| crystal | space group | case | theory | remark | Seebeck coefficient (1e+18 cm⁻³ doping, 300 K) [μV K⁻¹] | Seebeck coefficient (1e+19 cm⁻³ doping, 300 K) [μV K⁻¹] | Seebeck coefficient (1e+20 cm⁻³ doping, 300 K) [μV K⁻¹] | Seebeck coefficient (1e+21 cm⁻³ doping, 300 K) [μV K⁻¹] |
|---|---|---|---|---|---|---|---|---|
| BeZnGe2As4 | I-4 | hole-type charge carriers | r2SCAN with spin–orbit coupling | The undoped crystal's own electrons and holes change the coefficient by 10 μV/K or more up to 10¹⁸ per cm³ at 900 K, and the second set's often at heavier doping and lower temperature too. Those values hang on the gap, and on giving electrons and holes the same relaxation time. r2SCAN usually makes a gap too narrow. HSE06 gives these bands a gap of 1.20 eV | 428 | 242 | 100 | 37 |
| YGaTe3 | Ama2 | holes | HSE06 with spin–orbit coupling | - | 392 | 207 | 69 | 23 |